Calculated properties

When the B1 tantalum(IV) carbide (1 0 0) surface is calculated with DFT (r2SCAN) (remark: on (100), O next to Ta, H to C and Ta), the barrier to splitting adsorbed H2O in r2SCAN is 0.61 eV and the transition-state energy for splitting H2O in r2SCAN is -0.02 eV.

When the hexagonal Co3RuSc2 (10-10) surface (space group P63/mmc, #194) is calculated with DFT (r2SCAN) (remark: on (10−10), O next to Sc, H to Co and Sc), the barrier to splitting adsorbed H2O in r2SCAN is 0.22 eV and the transition-state energy for splitting H2O in r2SCAN is -0.773 eV.